Computed values

AuCu3-type uranium trialuminide
functional: r2SCAN
remark: in its own antiferromagnetic order
total spin moment: 0.00 μB per formula unit

Ba5PbGe2 (I4/mcm)
functional: r2SCAN
net magnetic moment: 0.00 μB/formula unit

Ag3S8 (R-3)
functional: PBE
magnetic moment: 0.00 μB per formula unit

CsBaAs2P5 (P21)
functional: PBEsol
net moment: 0.00 μB/formula unit